Q: What does a search for surface states (r2SCAN) give for pyrochlore yttrium pyrogermanate in Fd-3m (remark: may differ on a face or cut of like energy; a learned potential puts a cut that couldn't be used 0.30 J/m² lower)?
A: The computed extent of unoccupied surface states into the band gap is 0.35 eV, the computed band gap narrowing due to occupied surface states is 0.80 eV and the computed total in-gap energy width of surface states is 1.15 eV.

Task: estimate the a search for surface states (r2SCAN) result for Tl2Cu2SnTe4 in Fmm2 (remark: may differ on a face or cut of like energy; a narrow gap among heavy atoms, without spin-orbit coupling).
Answer: computed extent of unoccupied surface states into the band gap 0.00 eV, computed band gap narrowing due to occupied surface states 0.00 eV and computed total in-gap energy width of surface states 0.00 eV

Task: estimate the a search for surface states (r2SCAN+rVV10) result for ZnInPSe in R3m.
Answer: computed extent of unoccupied surface states into the band gap 0.00 eV, computed band gap narrowing due to occupied surface states 0.00 eV and computed total in-gap energy width of surface states 0.00 eV

Q: What does a search for surface states (r2SCAN+rVV10) give for Tm₂TeS₂ in Immm (remark: may differ on a face or cut of like energy; 4f levels left out)?
A: The computed extent of unoccupied surface states into the band gap is 0.00 eV, the computed band gap narrowing due to occupied surface states is 0.00 eV and the computed total in-gap energy width of surface states is 0.00 eV.